DFT results

Sn2VCl6 [P21/c] by hybrid DFT (HSE06) => magnitude of the largest V magnetic moment within atomic spheres 2.47 μ_B
triclinic Cu2MnTi3(PO4)6 [P1] by hybrid DFT (HSE06) => magnitude of the largest Mn magnetic moment within atomic spheres 3.31 μ_B, magnitude of the largest Cu magnetic moment within atomic spheres 0.60 μ_B
litidionite (KNaCuSi4O10) by hybrid DFT (HSE06) => magnitude of the largest Cu magnetic moment within atomic spheres 0.78 μ_B
orthorhombic Sr2TiMoO6 [Pmmm] by hybrid DFT (HSE06) => magnitude of the largest Mo magnetic moment within atomic spheres 0.90 μ_B
tetragonal SrCu2F11 [I4/mcm] by hybrid DFT (HSE06) => magnitude of the largest F magnetic moment within atomic spheres 0.50 μ_B, magnitude of the largest Cu magnetic moment within atomic spheres 0.27 μ_B
tetragonal LaPrCr2O8 [I-4m2] by hybrid DFT (HSE06) (remark: 4f moments left out) => magnitude of the largest Cr magnetic moment within atomic spheres 0.76 μ_B
AcMo3(BO3)4 [R32] by hybrid DFT (HSE06) => magnitude of the largest Mo magnetic moment within atomic spheres 1.73 μ_B
MnScCl5 [C2/c] by hybrid DFT (HSE06) => magnitude of the largest Mn magnetic moment within atomic spheres 4.36 μ_B
monoclinic C14H12CuN6NiO2 [C2/c] by hybrid DFT (HSE06) => magnitude of the largest Cu magnetic moment within atomic spheres 0.76 μ_B
monoclinic FeSbF4 [C2/m] by hybrid DFT (HSE06) => magnitude of the largest Fe magnetic moment within atomic spheres 3.35 μ_B
cubic Cs2WI6 [Fm-3m] by hybrid DFT (HSE06) => magnitude of the largest W magnetic moment within atomic spheres 1.49 μ_B
monoclinic MnBrCl2 [C2/m] by hybrid DFT (HSE06) => magnitude of the largest Mn magnetic moment within atomic spheres 3.76 μ_B
BaYCuCoO5 [P4mm] by hybrid DFT (HSE06) => magnitude of the largest Co magnetic moment within atomic spheres 2.81 μ_B, magnitude of the largest Cu magnetic moment within atomic spheres 0.68 μ_B, magnitude of the largest O magnetic moment within atomic spheres 0.32 μ_B
triclinic Na2AgSrF8 [P-1] by hybrid DFT (HSE06) => magnitude of the largest Ag magnetic moment within atomic spheres 0.36 μ_B, magnitude of the largest F magnetic moment within atomic spheres 0.24 μ_B
NiAl2O4 [Imma] by hybrid DFT (HSE06) => magnitude of the largest Ni magnetic moment within atomic spheres 1.68 μ_B
orthorhombic CsFeF3 [Cmmm] by hybrid DFT (HSE06) => magnitude of the largest Fe magnetic moment within atomic spheres 3.53 μ_B